Computed values

## CaSi2B2O8 (P-1)
DFT (r2SCAN) results
mean on site force constant (Ca): 103 N/m
mean on site force constant (Si): 539 N/m
mean on site force constant (B): 482 N/m
mean on site force constant (O): 378 N/m

## Ba2 Cu2 O13 P2 Te2 (C2/c)
DFT (r2SCAN) results
mean on site force constant (Ba): 85 N/m
mean on site force constant (Cu): 224 N/m
mean on site force constant (P): 967 N/m
mean on site force constant (Te): 437 N/m
mean on site force constant (O): 275 N/m

## C3H6LiO7P (P-1)
r2SCAN+rVV10 results
mean on site force constant (Li): 79 N/m
mean on site force constant (H): 232 N/m
mean on site force constant (C): 843 N/m
mean on site force constant (P): 1056 N/m
mean on site force constant (O): 460 N/m

## S2 Zr1 (R-3m)
r2SCAN+rVV10 results
mean on site force constant (Zr): 173 N/m
mean on site force constant (S): 127 N/m

## La2 Se5 Zr1 (Pnma)
r2SCAN+rVV10 results
mean on site force constant (La): 105 N/m
mean on site force constant (Zr): 159 N/m
mean on site force constant (Se): 103 N/m

## Y5Ge4 (Cmce)
DFT (r2SCAN) results
mean on site force constant (Y): 100 N/m
mean on site force constant (Ge): 91 N/m

## Cl1 Eu1 H1 (P4/nmm)
DFT (r2SCAN) results
mean on site force constant (Eu): 89 N/m
mean on site force constant (H): 47 N/m
mean on site force constant (Cl): 56 N/m

## Bi1 Cu2 O2 S2 Y1 (P4mm)
DFT (r2SCAN) results
mean on site force constant (Y): 179 N/m
mean on site force constant (Bi): 174 N/m
mean on site force constant (Cu): 40 N/m
mean on site force constant (O): 168 N/m
mean on site force constant (S): 98 N/m

## Rb2 S5 Si2 (C2/c)
r2SCAN+rVV10 results
mean on site force constant (Rb): 29 N/m
mean on site force constant (Si): 322 N/m
mean on site force constant (S): 159 N/m

## C6 N6 Ni1 Pt1 (Fm-3m)
DFT (r2SCAN) results
mean on site force constant (Ni): 187 N/m
mean on site force constant (Pt): 656 N/m
mean on site force constant (C): 802 N/m
mean on site force constant (N): 715 N/m

## Ba2 Cu1 O3 (Immm)
DFT (r2SCAN) results
mean on site force constant (Ba): 108 N/m
mean on site force constant (Cu): 199 N/m
mean on site force constant (O): 103 N/m

## Cu1 Ni1 O12 V4 (C2)
r2SCAN+U results
mean on site force constant (Cu): 155 N/m
mean on site force constant (Ni): 180 N/m
mean on site force constant (V): 742 N/m
mean on site force constant (O): 253 N/m

## F2 Mn1 (Pa-3)
r2SCAN+U results
mean on site force constant (Mn): 150 N/m
mean on site force constant (F): 92 N/m

## N12 P6 Te1 Zn4 (I-43m)
DFT (r2SCAN) results
mean on site force constant (Zn): 151 N/m
mean on site force constant (P): 772 N/m
mean on site force constant (N): 454 N/m
mean on site force constant (Te): 144 N/m

## Ca1 La1 O6 Sb1 Sr1 (Pc)
DFT (r2SCAN) results
mean on site force constant (Sr): 115 N/m
mean on site force constant (Ca): 177 N/m
mean on site force constant (La): 177 N/m
mean on site force constant (Sb): 587 N/m
mean on site force constant (O): 176 N/m

## Cs1 O2 Sb1 (C2/c)
DFT (r2SCAN) results
mean on site force constant (Cs): 34 N/m
mean on site force constant (Sb): 334 N/m
mean on site force constant (O): 165 N/m

## La2SnO2S3 (Pnma)
DFT (r2SCAN) results
mean on site force constant (La): 167 N/m
mean on site force constant (Sn): 234 N/m
mean on site force constant (O): 127 N/m
mean on site force constant (S): 116 N/m

## ordered CdTe0.8S0.2 (R3m)
r2SCAN+rVV10 results
mean on site force constant (Cd): 80 N/m
mean on site force constant (Te): 111 N/m
mean on site force constant (S): 88 N/m

## F6 Ga1 In1 Mn1 (P312)
r2SCAN+U results
mean on site force constant (Mn): 167 N/m
mean on site force constant (In): 24 N/m
mean on site force constant (Ga): 360 N/m
mean on site force constant (F): 109 N/m

## ordered BaSe0.75S0.25 (R-3m)
r2SCAN+rVV10 results
mean on site force constant (Ba): 69 N/m
mean on site force constant (Se): 60 N/m
mean on site force constant (S): 56 N/m

## ordered BaAs0.5P0.5 (Cm)
r2SCAN+rVV10 results
mean on site force constant (Ba): 67 N/m
mean on site force constant (As): 91 N/m
mean on site force constant (P): 83 N/m

## Al1 F4 Tl1 (C2/c)
DFT (r2SCAN) results
mean on site force constant (Tl): 36 N/m
mean on site force constant (Al): 375 N/m
mean on site force constant (F): 143 N/m

## C2H5CdN3O5S (P-1)
r2SCAN+rVV10 results
mean on site force constant (Cd): 140 N/m
mean on site force constant (C): 891 N/m
mean on site force constant (O): 390 N/m
mean on site force constant (N): 723 N/m
mean on site force constant (H): 243 N/m
mean on site force constant (S): 1212 N/m

## Br1 H1 Sr1 (P4/nmm)
DFT (r2SCAN) results
mean on site force constant (Sr): 76 N/m
mean on site force constant (H): 43 N/m
mean on site force constant (Br): 48 N/m

## Bi2 Se4 Sn1 (R-3m)
r2SCAN+rVV10 results
mean on site force constant (Bi): 83 N/m
mean on site force constant (Sn): 50 N/m
mean on site force constant (Se): 68 N/m

## ordered Hf0.875Ti0.125O2 (P-1)
DFT (r2SCAN) results
mean on site force constant (Hf): 384 N/m
mean on site force constant (Ti): 300 N/m
mean on site force constant (O): 231 N/m

## La2 Mo1 O8 Si1 (P2_1/c)
DFT (r2SCAN) results
mean on site force constant (La): 178 N/m
mean on site force constant (Mo): 903 N/m
mean on site force constant (Si): 686 N/m
mean on site force constant (O): 248 N/m

## La3VO6 (Cmc21)
r2SCAN+U results
mean on site force constant (La): 192 N/m
mean on site force constant (V): 323 N/m
mean on site force constant (O): 134 N/m

## Hg4 N6 O19 Pb2 (Fd-3m)
DFT (r2SCAN) results
mean on site force constant (Pb): 54 N/m
mean on site force constant (Hg): 163 N/m
mean on site force constant (N): 902 N/m
mean on site force constant (O): 356 N/m

## BiCuS2 (Pnma)
r2SCAN+rVV10 results
mean on site force constant (Bi): 113 N/m
mean on site force constant (Cu): 63 N/m
mean on site force constant (S): 116 N/m

## K3GdV2O8 (P21/m)
DFT (r2SCAN) results
mean on site force constant (K): 41 N/m
mean on site force constant (Gd): 191 N/m
mean on site force constant (V): 833 N/m
mean on site force constant (O): 227 N/m

## Ca8 N4 Se1 (F-43m)
DFT (r2SCAN) results
mean on site force constant (Ca): 107 N/m
mean on site force constant (N): 102 N/m
mean on site force constant (Se): 108 N/m